| Compound | Symmetry | Method | Volume [Å³/atom] |
|---|---|---|---|
| rhombohedral Mg3HgS2Se2 | #160 | r2SCAN+D3(BJ) | 24.9 |
| Eu3Mn2AmO8 | Amm2 | r2SCAN+U | 13.0 |